First-principles data

## NbPbS2 (space group P6_3/mmc)
DFT-PBEsol results
product of λ and the phonons' mean square energy: 144 meV²
logarithmic mean energy of the phonons that couple: 13.1 meV

## Mg3La (space group Fm-3m)
DFT-PBEsol results
product of λ and the phonons' mean square energy: 87 meV²
logarithmic mean energy of the phonons that couple: 13.2 meV

## C15 Pd2Ca
DFT-PBEsol results
product of λ and the phonons' mean square energy: 46 meV²
logarithmic mean energy of the phonons that couple: 11.9 meV

## α-WSi2
DFT-PBEsol results
product of λ and the phonons' mean square energy: 82 meV²
logarithmic mean energy of the phonons that couple: 23.7 meV

## ThZrSb (space group I4/mmm)
DFT-PBEsol results
product of λ and the phonons' mean square energy: 71 meV²
logarithmic mean energy of the phonons that couple: 12.5 meV